## 2H-molybdenum(IV) telluride [P63/mmc, hexagonal], F substituting for Te (F_Te)
r²SCAN+rVV10 with HSE06 band edges results
luminescence band width at 300 K for capture of a hole by the defect with charge 0: 0.33 eV

## GeSiS4 [I-4, tetragonal], P substituting for Si (P_Si)
r²SCAN with HSE06 band edges results
remark: further charges may be stable
luminescence band width at 300 K for capture of a hole by the defect with charge -1: 0.48 eV